First-principles data

At the r²SCAN level, Bi1 Ca4 La1 O12 Ta2 [P2_1, No. 4] shows a shear modulus of 64 GPa and an elastic modulus of 166 GPa.

According to r²SCAN, In5 La4 Sr1 [P4/mmm, No. 123] has a shear modulus of 20.9 GPa, an elastic modulus of 54.3 GPa, a Poisson's ratio of 0.30, a ρ_calc of 6.42 g/cm³, a bulk modulus of elasticity of 45.6 GPa and a universal anisotropy index (5G_V/G_R + K_V/K_R − 6) of 2.8.

At the r2SCAN+rVV10 level, Ge2 Te3 [P-31m, No. 162] shows a shear modulus of 14 GPa and an elastic modulus of 36 GPa.

At the r2SCAN+rVV10 level, C25H24AgN8O3P [P1, No. 1] shows a shear modulus of 4.5 GPa, an elastic modulus of 11.9 GPa, a Poisson's ratio of 0.34, a ρ_calc of 1.63 g/cm³, a bulk modulus of elasticity of 11.5 GPa and a universal anisotropy index (5G_V/G_R + K_V/K_R − 6) of 1.7.

According to r²SCAN, Al5 Ru6 Si1 [Cmmm, No. 65] has a shear modulus of 124 GPa, an elastic modulus of 315 GPa, a Poisson's ratio of 0.27, a ρ_calc of 8.15 g/cm³, a bulk modulus of elasticity of 232 GPa and a universal anisotropy index (5G_V/G_R + K_V/K_R − 6) of 0.05.

According to r²SCAN, Mn1 O3 Sc1 [Cc, No. 9] has a shear modulus of 75 GPa and an elastic modulus of 197 GPa.

According to r2SCAN+U, Y5V2O12 [P-1] has a shear modulus of 78 GPa and an elastic modulus of 200 GPa.

At the r²SCAN level, Ba1 In5 Pd2 [Immm, No. 71] shows a shear modulus of 31.0 GPa, an elastic modulus of 79.6 GPa, a Poisson's ratio of 0.28, a ρ_calc of 7.84 g/cm³, a bulk modulus of elasticity of 60.2 GPa and a universal anisotropy index (5G_V/G_R + K_V/K_R − 6) of 0.20.

At the r2SCAN+rVV10 level, Br4 Na1 Nd1 [P-1, No. 2] shows a shear modulus of 11 GPa and an elastic modulus of 27 GPa.

According to r²SCAN, Sr2Pt6Zn3 [R-3c] has a shear modulus of 38 GPa and an elastic modulus of 102 GPa.

At the r²SCAN level, Ca2 Cs3 H7 [I4/mmm, No. 139] shows a shear modulus of 12.8 GPa, an elastic modulus of 31.4 GPa, a Poisson's ratio of 0.23, a ρ_calc of 3.09 g/cm³, a bulk modulus of elasticity of 18.9 GPa and a universal anisotropy index (5G_V/G_R + K_V/K_R − 6) of 0.51.

According to r²SCAN, beta-Ti3Au has a shear modulus of 77 GPa and an elastic modulus of 196 GPa.

According to r2SCAN+rVV10, C10H20N4O4S [P-1] has a shear modulus of 9.2 GPa, an elastic modulus of 24.2 GPa, a Poisson's ratio of 0.32, a ρ_calc of 1.48 g/cm³, a bulk modulus of elasticity of 13.6 GPa and a universal anisotropy index (5G_V/G_R + K_V/K_R − 6) of 24.

According to r²SCAN, Ga3 Ge1 Sr2 [Pmm2, No. 25] has a shear modulus of 43.2 GPa, an elastic modulus of 101 GPa, a Poisson's ratio of 0.17, a ρ_calc of 5.02 g/cm³, a bulk modulus of elasticity of 49.1 GPa and a universal anisotropy index (5G_V/G_R + K_V/K_R − 6) of 0.40.

According to r2SCAN+rVV10, Au1 Bi2 Se2 [P2_1/m, No. 11] has a shear modulus of 13.8 GPa, an elastic modulus of 37.1 GPa, a Poisson's ratio of 0.34, a ρ_calc of 9.21 g/cm³, a bulk modulus of elasticity of 36.7 GPa and a universal anisotropy index (5G_V/G_R + K_V/K_R − 6) of 1.5.

At the r²SCAN level, Co1 Cu1 La1 P2 [I-4m2, No. 119] shows a shear modulus of 53.5 GPa, an elastic modulus of 137 GPa, a Poisson's ratio of 0.28, a ρ_calc of 6.42 g/cm³, a bulk modulus of elasticity of 102 GPa and a universal anisotropy index (5G_V/G_R + K_V/K_R − 6) of 0.69.

At the r2SCAN+U level, VO (vanadium monoxide) [C2/m, No. 12] shows a shear modulus of 109 GPa and an elastic modulus of 273 GPa.

According to r²SCAN, Fe1 Si1 V1 [Pnma, No. 62] has a shear modulus of 88.1 GPa, an elastic modulus of 226 GPa, a Poisson's ratio of 0.28, a ρ_calc of 6.03 g/cm³, a bulk modulus of elasticity of 171 GPa and a universal anisotropy index (5G_V/G_R + K_V/K_R − 6) of 1.9.

According to r2SCAN+rVV10, As1 P3 [Cm, No. 8] has a shear modulus of 22.7 GPa, an elastic modulus of 55.9 GPa, a Poisson's ratio of 0.23, a ρ_calc of 3.37 g/cm³, a bulk modulus of elasticity of 26.0 GPa and a universal anisotropy index (5G_V/G_R + K_V/K_R − 6) of 6.5.

At the r²SCAN level, Pr2Ni15 [R-3m] shows a shear modulus of 60 GPa and an elastic modulus of 159 GPa.

According to r²SCAN, Fe1 Ge1 Mn1 [P-62m, No. 189] has a shear modulus of 58 GPa.

According to r²SCAN, Cu2 In1 Ru1 Y4 [R-3m, No. 166] has a shear modulus of 32.2 GPa, an elastic modulus of 85.3 GPa, a Poisson's ratio of 0.32, a ρ_calc of 6.60 g/cm³, a bulk modulus of elasticity of 79.8 GPa and a universal anisotropy index (5G_V/G_R + K_V/K_R − 6) of 0.37.

According to r²SCAN, In2 Sn3 Sr3 [Cmcm, No. 63] has a shear modulus of 15.8 GPa, an elastic modulus of 41.3 GPa, a Poisson's ratio of 0.31, a ρ_calc of 5.54 g/cm³, a bulk modulus of elasticity of 35.9 GPa and a universal anisotropy index (5G_V/G_R + K_V/K_R − 6) of 1.0.

According to r²SCAN, Mn2 Pt1 Rh1 [I4/mmm, No. 139] has a shear modulus of 86.7 GPa, an elastic modulus of 221 GPa, a Poisson's ratio of 0.28, a ρ_calc of 11.9 g/cm³, a bulk modulus of elasticity of 164 GPa and a universal anisotropy index (5G_V/G_R + K_V/K_R − 6) of 0.66.

At the r²SCAN level, Ni8N [Fm-3m] shows a shear modulus of 68.4 GPa, an elastic modulus of 186 GPa, a Poisson's ratio of 0.36, a ρ_calc of 8.80 g/cm³, a bulk modulus of elasticity of 220 GPa and a universal anisotropy index (5G_V/G_R + K_V/K_R − 6) of 0.16.

At the r2SCAN+rVV10 level, C18H8B2N4S4 [P-1, No. 2] shows a shear modulus of 7.6 GPa, an elastic modulus of 19.1 GPa, a Poisson's ratio of 0.26, a ρ_calc of 1.59 g/cm³, a bulk modulus of elasticity of 11.5 GPa and a universal anisotropy index (5G_V/G_R + K_V/K_R − 6) of 2.9.

At the r²SCAN level, Pt5GeAs [P4/mmm] shows a shear modulus of 19.3 GPa, an elastic modulus of 56.2 GPa, a Poisson's ratio of 0.45, a ρ_calc of 16.7 g/cm³, a bulk modulus of elasticity of 201 GPa and a universal anisotropy index (5G_V/G_R + K_V/K_R − 6) of 21.

At the r2SCAN+U level, Ba16 Mn8 O25 [P2, No. 3] shows a shear modulus of 34 GPa and an elastic modulus of 89 GPa.

According to r²SCAN, B2 Ca1 S6 Sn1 [R-3, No. 148] has a shear modulus of 26.5 GPa, an elastic modulus of 68.7 GPa, a Poisson's ratio of 0.29, a ρ_calc of 2.93 g/cm³, a bulk modulus of elasticity of 53.0 GPa and a universal anisotropy index (5G_V/G_R + K_V/K_R − 6) of 0.85.

According to r²SCAN, Nb5 Ta4 Ti1 [P4/mmm, No. 123] has a shear modulus of 42.1 GPa, an elastic modulus of 117 GPa, a Poisson's ratio of 0.39, a ρ_calc of 11.4 g/cm³, a bulk modulus of elasticity of 173 GPa and a universal anisotropy index (5G_V/G_R + K_V/K_R − 6) of 0.14.

According to r2SCAN+rVV10, As1 Au1 Rb2 [Cmcm, No. 63] has a shear modulus of 9.4 GPa, an elastic modulus of 24.6 GPa, a Poisson's ratio of 0.32, a ρ_calc of 5.78 g/cm³, a bulk modulus of elasticity of 21.5 GPa and a universal anisotropy index (5G_V/G_R + K_V/K_R − 6) of 2.3.

At the r²SCAN level, CdSeO4 [Pmn21] shows a shear modulus of 24.8 GPa, an elastic modulus of 65.1 GPa, a Poisson's ratio of 0.31, a ρ_calc of 5.23 g/cm³, a bulk modulus of elasticity of 54.4 GPa and a universal anisotropy index (5G_V/G_R + K_V/K_R − 6) of 0.54.